Simulation summary

1. ScTe [Fm-3m]: r²SCAN+rVV10 volume of the conventional unit cell (8 atoms) 201.2 Å³
2. Rh3NiGa2 [P4/mmm, #123]: PET-OMat-S (machine-learned potential) volume of the unit cell (6 atoms) 81.39 Å³
3. LaPd3O4 [Pm-3n, #223]: DFT (r2SCAN) conventional cell volume 206.9 Å³, number of atoms in the cell 16
4. ordered NiTa0.25Nb0.75SbO6 [P2, #3]: r²SCAN+U unit-cell volume (72 atoms) 814.3 Å³, volume per atom 11.31 Å³
5. Fr2As3 [Fmmm, #69]: hybrid DFT (HSE06) unit cell volume 1714 Å³, number of atoms in the cell 40
6. Sr2Mg10Cd2Sn7 [I4mm, #107]: DFT (r2SCAN) unit-cell volume (42 atoms) 1138 Å³, volume per atom 27.09 Å³
7. alpha-diniobium carbide [Pnma, #62]: DFT (r2SCAN) volume of the unit cell 168.9 Å³, number of atoms in the cell 12
8. Ta2HfVC3 [P1, #1]: DFT (r2SCAN) conventional cell volume 86.06 Å³, number of atoms in the cell 7, volume per atom 12.29 Å³
9. CrTi3Se6 [R-3, #148]: DFT (r2SCAN) conventional cell volume (hexagonal axes) 616.8 Å³, number of formula units Z 3
10. Si6C5Ge [Pmm2, #25]: DFT (PBEsol) cell volume (Z = 1) 138.9 Å³
11. CsKI2 [P4/mmm]: DFT (PBEsol) cell volume 202.1 Å³, number of formula units Z 1, volume per atom 50.53 Å³
12. CrCl2 [Pnnm]: r²SCAN+D3 (remark: D3 may have made this false) conventional cell volume 132.7 Å³, number of atoms in the cell 6, volume per atom 22.11 Å³
13. Hf7AlN2 [Fm-3m, #225]: hybrid DFT (HSE06) unit-cell volume 709.5 Å³, number of formula units Z 4
14. GdPdBi [P4/nmm]: PET-OMat-S (machine-learned potential) volume of the conventional unit cell 166.2 Å³, number of atoms in the cell 6, volume per atom 27.70 Å³
15. KBi2NbO6 [R3, #146]: DFT (LDA) volume of the unit cell (hexagonal axes, Z = 3) 450.1 Å³
16. VMoSi2 [Pmm2, #25]: PET-MAD-S 1.6 (machine-learned potential) (remark: doubtful: it relaxed to a cell whose proportions differ from the given one's by over 8%) volume of the conventional unit cell (4 atoms) 54.58 Å³
17. In2PBr [P-6m2, #187]: DFT (LDA) cell volume (8 atoms) 266.1 Å³
18. K3Cu3P2 [R-3m, #166]: hybrid DFT (HSE06) cell volume V (hexagonal axes, 24 atoms) 573.5 Å³
19. Ba2Au2GaP [P-6m2, #187]: DFT (r2SCAN) cell volume 163.6 Å³, number of formula units Z 1
20. Ta2AlC MAX phase [P63/mmc]: SevenNet-0 (machine-learned potential) unit cell volume 116.3 Å³, number of formula units Z 2, volume per atom 14.54 Å³
21. sodium zinc antimonide (NaZnSb) [P4/nmm, #129]: DFT (PBEsol) conventional cell volume 143.0 Å³, number of formula units Z 2
22. ordered Ge0.75Sn0.25 [P3m1, #156]: SCAN cell volume V (4 atoms) 103.4 Å³, volume per atom 25.85 Å³
23. Lu2TiO5 [Cmcm, #63]: DFT (PBEsol) cell volume V 438.9 Å³, number of atoms in the cell 32, volume per atom 13.72 Å³
24. Co5Te8 [C2/m, #12]: PET-OMat-S (machine-learned potential) volume of the conventional unit cell (Z = 2) 550.4 Å³